strontium titanium oxide (SrTiO3) (space group No. 160); MACE-MPA-0 (machine-learned potential); cell volume (hexagonal axes) 185.6 Å³; number of atoms in the cell 15
TiVC2 (space group R-3m); PET-MAD-S 1.6 (machine-learned potential); conventional cell volume (hexagonal axes, Z = 3) 114.7 Å³; volume per atom 9.555 Å³